Simulation summary

| Compound | Space group | Method | F$_{vib}$ including zero-point energy at 50 K [meV per atom] | F$_{vib}$ including zero-point energy at 100 K [meV per atom] | F$_{vib}$ including zero-point energy at 200 K [meV per atom] | F$_{vib}$ including zero-point energy at 298 K [meV per atom] | F$_{vib}$ including zero-point energy at 600 K [meV per atom] | F$_{vib}$ including zero-point energy at 1000 K [meV per atom] |
|---|---|---|---|---|---|---|---|---|
| Y2MnSnO6 | R3 | r²SCAN+U | 60 | 58 | 49 | 32 | -59 | -235 |
| palladium(II) fluorosulfate (PdS$_2$O$_6$F$_2$) | P$\bar{3}$ | r²SCAN+rVV10 | 90 | 87 | 76 | 59 | -27 | -191 |
| FeCH$_3$PO$_3$·H$_2$O | P2$_1$ | r²SCAN+rVV10 | 177 | 176 | 169 | 158 | 96 | -27 |
| barium thulium oxide (BaTm$_2$O$_4$) | Pnma | DFT-r2SCAN | 50 | 48 | 35 | 14 | -91 | -288 |
| RbCrSe2 | R3m | DFT-r2SCAN | 26 | 22 | 0.0 | -34 | -179 | -431 |
| chromium tin oxide (CrSnO$_4$) | C2/m | r²SCAN+U | 74 | 73 | 67 | 54 | -21 | -175 |
| MgTeO4 | P2/c | DFT-r2SCAN | 78 | 77 | 71 | 58 | -13 | -163 |
| nickel rhodium fluoride (NiRhF$_6$) | R$\bar{3}$ | r²SCAN+U | 57 | 56 | 45 | 27 | -68 | -249 |
| WMn2B4 | Immm | DFT-r2SCAN | 82 | 81 | 75 | 63 | -6 | -152 |
| indium chromium chloride (InCrCl$_6$) | C2 | r²SCAN+U+rVV10 | 35 | 31 | 14 | -15 | -143 | -372 |
| cesium cobalt trichloride (CsCoCl$_3$) | P6$_3$/mmc | r²SCAN+U+rVV10 | 25 | 20 | -4 | -40 | -191 | -452 |
| copper platinum fluoride (CuPtF$_6$) | P$\bar{1}$ | DFT-r2SCAN | 55 | 53 | 41 | 21 | -80 | -270 |
| indium gallium oxide (InGaO$_3$) | R$\bar{3}$ | DFT-r2SCAN | 65 | 64 | 56 | 40 | -44 | -212 |
| PtSi$_3$P$_2$ | P1 | DFT-r2SCAN | 58 | 56 | 47 | 30 | -61 | -238 |
| FeNiLaCaO$_6$ | Pc | r²SCAN+U | 58 | 57 | 48 | 31 | -60 | -236 |
| ordered Hf$_{0.5}$Zr$_{0.5}$S$_2$ | C2/m | r²SCAN+rVV10 | 40 | 36 | 21 | -4 | -124 | -340 |
| γ-lithium orthovanadate | - | DFT-r2SCAN | 79 | 78 | 72 | 60 | -12 | -161 |
| Cu$_2$La$_2$O$_2$SeS | P4mm | DFT-r2SCAN | 36 | 31 | 12 | -18 | -151 | -386 |
| YSi3N5 | P212121 | DFT-r2SCAN | 102 | 101 | 96 | 85 | 24 | -107 |
| V$_4$O$_7$F$_5$ | P1 | r²SCAN+U | 71 | 70 | 62 | 46 | -38 | -203 |
| NaBaIrH6 | F-43m | DFT-r2SCAN | 144 | 141 | 130 | 115 | 43 | -96 |
| C$_2$H$_5$Li$_2$NO$_6$S | Pna2$_1$ | r²SCAN+rVV10 | 173 | 172 | 165 | 155 | 99 | -17 |
| hafnium tantalum carbide (HfTa$_3$C$_4$) | Pm$\bar{3}$m | DFT-r2SCAN | 68 | 66 | 55 | 37 | -53 | -228 |
| wurtzite manganese sulfide | - | DFT-r2SCAN | 37 | 33 | 16 | -12 | -138 | -363 |
| Ti(N3)Cl3 | P-1 | r²SCAN+rVV10 | 73 | 69 | 54 | 31 | -76 | -273 |
| zinc titanium oxide (Zn$_3$Ti$_2$O$_7$) | Cmc2$_1$ | DFT-r2SCAN | 63 | 61 | 52 | 35 | -54 | -228 |
| gadolinium palladium oxide (Gd$_2$Pd$_2$O$_5$) | P4$_2$/m | DFT-r2SCAN | 58 | 56 | 45 | 26 | -70 | -254 |
| scandium metaphosphate (ScP$_3$O$_9$) | Cc | DFT-r2SCAN | 100 | 98 | 91 | 78 | 8 | -135 |
| olivine-type lithium iron arsenate | - | r²SCAN+U | 70 | 69 | 60 | 44 | -41 | -208 |
| rhombohedral nickel subsulfide | - | DFT-r2SCAN | 44 | 43 | 31 | 10 | -96 | -294 |
| magnesium nickel oxide (Mg$_2$NiO$_3$) | Immm | r²SCAN+U | 70 | 70 | 64 | 53 | -20 | -171 |
| Al$_2$Fe$_3$Si$_3$O$_{12}$ | Cc | r²SCAN+U | 86 | 86 | 79 | 67 | -2 | -147 |